Calculated properties

| crystal | space group | functional | result |
|---|---|---|---|
| NpS8Ti4 | R-3m | r2SCAN | convex hull distance ΔE_hull 7 meV/atom; atomization energy per atom 5.30 eV/atom; DOS at E_F 0.41 per eV per atom; Sommerfeld parameter γ from the bare DOS at E_F 12.5 mJ/(mol K²); density 4.21 g/cc; spin-orbit-corrected formation energy per atom -1.705 eV/atom |
| V2Pd8Cu | Immm | r2SCAN | convex hull distance ΔE_hull 77 meV/atom; atomization energy per atom 4.34 eV/atom; DOS at E_F 0.52 per eV per atom; Sommerfeld parameter γ from the bare DOS at E_F 13.5 mJ/(mol K²); density 10.41 g/cc |
| SbSe2TeY4 | P2/m | r2SCAN+rVV10 | convex hull distance ΔE_hull 23 meV/atom; atomization energy per atom 5.28 eV/atom; DOS at E_F 0.40 per eV per atom; Sommerfeld parameter γ from the bare DOS at E_F 7.60 mJ/(mol K²); density 6.01 g/cc; spin-orbit-corrected formation energy per atom -1.768 eV/atom |
| Sc2InSi | Amm2 | r2SCAN | convex hull distance ΔE_hull 131 meV/atom; atomization energy per atom 4.36 eV/atom; DOS at E_F 0.66 per eV per atom; Sommerfeld parameter γ from the bare DOS at E_F 6.24 mJ/(mol K²); density 4.56 g/cc |
| SSe2Sn2 | Immm | r2SCAN+rVV10 | convex hull distance ΔE_hull 90 meV/atom; atomization energy per atom 3.47 eV/atom; DOS at E_F 0.34 per eV per atom; Sommerfeld parameter γ from the bare DOS at E_F 4.00 mJ/(mol K²); density 5.56 g/cc; spin-orbit-corrected formation energy per atom -0.384 eV/atom |
| AuN2Zr4 | Cmcm | r2SCAN | convex hull distance ΔE_hull 31 meV/atom; atomization energy per atom 6.46 eV/atom; DOS at E_F 0.41 per eV per atom; Sommerfeld parameter γ from the bare DOS at E_F 6.79 mJ/(mol K²); density 8.72 g/cc; spin-orbit-corrected formation energy per atom -1.366 eV/atom |
| La8SbSn5 | I-4 | r2SCAN | convex hull distance ΔE_hull 2 meV/atom; atomization energy per atom 4.59 eV/atom; DOS at E_F 0.87 per eV per atom; Sommerfeld parameter γ from the bare DOS at E_F 28.7 mJ/(mol K²); density 6.40 g/cc; spin-orbit-corrected formation energy per atom -1.002 eV/atom |
| B2Mg2Rh5Zn | P4/mbm | r2SCAN | convex hull distance ΔE_hull 0.0 meV/atom; atomization energy per atom 5.08 eV/atom; DOS at E_F 0.30 per eV per atom; Sommerfeld parameter γ from the bare DOS at E_F 7.0 mJ/(mol K²); density 8.53 g/cc |
| NbAlB | Cmcm | r2SCAN | convex hull distance ΔE_hull 84 meV/atom; atomization energy per atom 5.99 eV/atom; DOS at E_F 0.38 per eV per atom; Sommerfeld parameter γ from the bare DOS at E_F 2.70 mJ/(mol K²); density 5.73 g/cc |
| Co3N3V4Zr2 | C2/c | r2SCAN | convex hull distance ΔE_hull 98 meV/atom; atomization energy per atom 5.76 eV/atom; DOS at E_F 0.60 per eV per atom; Sommerfeld parameter γ from the bare DOS at E_F 16.9 mJ/(mol K²); density 7.16 g/cc |
| Co5La2Zn5 | Pmmm | r2SCAN | convex hull distance ΔE_hull 107 meV/atom; atomization energy per atom 3.36 eV/atom; DOS at E_F 0.58 per eV per atom; Sommerfeld parameter γ from the bare DOS at E_F 16.3 mJ/(mol K²); density 7.73 g/cc |
| Co3Ni4Rh2 | C2/m | r2SCAN | convex hull distance ΔE_hull 20 meV/atom; atomization energy per atom 4.85 eV/atom; DOS at E_F 0.83 per eV per atom; Sommerfeld parameter γ from the bare DOS at E_F 17.55 mJ/(mol K²); density 9.90 g/cc |
| La2Pd9In | Cmmm | r2SCAN | convex hull distance ΔE_hull 19 meV/atom; atomization energy per atom 4.63 eV/atom; DOS at E_F 0.45 per eV per atom; Sommerfeld parameter γ from the bare DOS at E_F 12.8 mJ/(mol K²); density 9.87 g/cc |
| LaMg8Ag4 | I4/mmm | r2SCAN | convex hull distance ΔE_hull 2 meV/atom; atomization energy per atom 2.43 eV/atom; DOS at E_F 0.54 per eV per atom; Sommerfeld parameter γ from the bare DOS at E_F 16.5 mJ/(mol K²); density 4.61 g/cc |
| PSY | P4/nmm | r2SCAN | convex hull distance ΔE_hull 62 meV/atom; atomization energy per atom 5.23 eV/atom; DOS at E_F 0.08 per eV per atom; Sommerfeld parameter γ from the bare DOS at E_F 0.54 mJ/(mol K²); density 4.33 g/cc |
| Au4BaSn4 | C2/m | r2SCAN | convex hull distance ΔE_hull 59 meV/atom; atomization energy per atom 3.55 eV/atom; DOS at E_F 0.44 per eV per atom; Sommerfeld parameter γ from the bare DOS at E_F 9.36 mJ/(mol K²); density 9.83 g/cc; spin-orbit-corrected formation energy per atom -0.361 eV/atom |